First-principles data

LaHBrCl (R3m)
functional: r2SCAN+rVV10
monolayer strain on release from the crystal: 0.0 %
d_interlayer (bulk): 6.70 Å
distance of closest approach between atoms of different layers: 3.79 Å

Zr(HPO3)2 (P-3m1)
functional: r2SCAN+rVV10
monolayer strain on release from the crystal: -0.3 %
d_interlayer (bulk): 5.24 Å
distance of closest approach between atoms of different layers: 2.93 Å